DFT results

compound	space group	case	method	remark	E(+/-) - E_VBM [eV]	E_CBM - E(+/-) [eV]
LiGaSi2O6 clinopyroxene	C2/c	H interstitial defect	HSE06 hybrid DFT	The perfect crystal gains by a distortion that a defect or a carrier set off in another calculation, so it is probably unstable at 0 K, and these numbers are for the undistorted form	4.89	1.62